* ThSbNSe2 (P4/nmm, No. 129): r2SCAN+rVV10 energy above hull 0.0 meV/atom, cohesive energy 5.13 eV/atom, states at Fermi level 0.005 per eV per atom, unenhanced Sommerfeld coefficient 0.055 mJ/(mol K²), density 7.32 g/cm³, formation energy with spin-orbit coupling -1.261 eV/atom
* CeYbAl2O6 (Imm2, No. 44): r2SCAN+U energy above hull 17 meV/atom, states at Fermi level 0.93 per eV per atom, unenhanced Sommerfeld coefficient 21.9 mJ/(mol K²), density 7.43 g/cm³
* ScMn2Pt9 (P4/mmm, No. 123): DFT (r2SCAN) energy above hull 5 meV/atom, cohesive energy 5.84 eV/atom, states at Fermi level 0.76 per eV per atom, unenhanced Sommerfeld coefficient 21.6 mJ/(mol K²), density 17.37 g/cm³, formation energy with spin-orbit coupling -0.686 eV/atom
* Sc6RhAu5 (Cmmm, No. 65): DFT (r2SCAN) energy above hull 24 meV/atom, cohesive energy 4.77 eV/atom, states at Fermi level 0.60 per eV per atom, unenhanced Sommerfeld coefficient 16.8 mJ/(mol K²), density 9.91 g/cm³, formation energy with spin-orbit coupling -0.904 eV/atom
* NdFeSi2 (Cmcm, No. 63): DFT (r2SCAN) energy above hull 6 meV/atom, states at Fermi level 0.38 per eV per atom, unenhanced Sommerfeld coefficient 3.60 mJ/(mol K²), density 6.00 g/cm³, net moment without 4f moments 0.00 μB per formula unit
* Mn23B3C3 (R3m, No. 160): DFT (r2SCAN) energy above hull 66 meV/atom, cohesive energy 4.06 eV/atom, states at Fermi level 0.59 per eV per atom, unenhanced Sommerfeld coefficient 40.6 mJ/(mol K²), density 7.04 g/cm³
* InSn4S5 (I4/m, No. 87): DFT (r2SCAN) energy above hull 128 meV/atom, cohesive energy 3.43 eV/atom, states at Fermi level 0.17 per eV per atom, unenhanced Sommerfeld coefficient 3.9 mJ/(mol K²), density 5.15 g/cm³, formation energy with spin-orbit coupling -0.398 eV/atom
* BiAlOsO6 (P312, No. 149): DFT (r2SCAN) energy above hull 32 meV/atom, cohesive energy 5.20 eV/atom, states at Fermi level 0.20 per eV per atom, unenhanced Sommerfeld coefficient 4.14 mJ/(mol K²), density 7.95 g/cm³, formation energy with spin-orbit coupling -1.701 eV/atom
* SrThCu2Ge2 (P-3m1, No. 164): DFT (r2SCAN) energy above hull 0.0 meV/atom, cohesive energy 4.52 eV/atom, states at Fermi level 0.24 per eV per atom, unenhanced Sommerfeld coefficient 3.36 mJ/(mol K²), density 7.45 g/cm³, formation energy with spin-orbit coupling -0.638 eV/atom
* Ti2AgIn3 (P4/mmm, No. 123): DFT (r2SCAN) energy above hull 43 meV/atom, cohesive energy 3.41 eV/atom, states at Fermi level 0.54 per eV per atom, unenhanced Sommerfeld coefficient 7.62 mJ/(mol K²), density 7.87 g/cm³
* Mg14NbZn (P-6m2, No. 187): DFT (r2SCAN) energy above hull 89 meV/atom, cohesive energy 1.93 eV/atom, states at Fermi level 0.42 per eV per atom, unenhanced Sommerfeld coefficient 16.0 mJ/(mol K²), density 2.43 g/cm³
* LaNi3Au2 (P6/mmm): DFT (r2SCAN) energy above hull 112 meV/atom, cohesive energy 4.45 eV/atom, states at Fermi level 0.72 per eV per atom, unenhanced Sommerfeld coefficient 10.20 mJ/(mol K²), density 11.62 g/cm³, formation energy with spin-orbit coupling -0.352 eV/atom
* Y4SbPSe2 (P2/m): r2SCAN+rVV10 energy above hull 39 meV/atom, cohesive energy 5.51 eV/atom, states at Fermi level 0.37 per eV per atom, unenhanced Sommerfeld coefficient 6.96 mJ/(mol K²), density 5.54 g/cm³, formation energy with spin-orbit coupling -1.870 eV/atom
* Sc4GePSe2 (P2/m): DFT (r2SCAN) energy above hull 0.0 meV/atom, cohesive energy 5.20 eV/atom, states at Fermi level 0.25 per eV per atom, unenhanced Sommerfeld coefficient 4.80 mJ/(mol K²), density 4.53 g/cm³
* Sr3Ir2Ga2 (Pbcm, No. 57): DFT (r2SCAN) energy above hull 26 meV/atom, cohesive energy 4.14 eV/atom, states at Fermi level 0.37 per eV per atom, unenhanced Sommerfeld coefficient 6.09 mJ/(mol K²), density 7.53 g/cm³, formation energy with spin-orbit coupling -0.507 eV/atom
* Sc6Fe2Cu (Immm, No. 71): DFT (r2SCAN) energy above hull 98 meV/atom, cohesive energy 4.18 eV/atom, states at Fermi level 1.09 per eV per atom, unenhanced Sommerfeld coefficient 23.22 mJ/(mol K²), density 4.16 g/cm³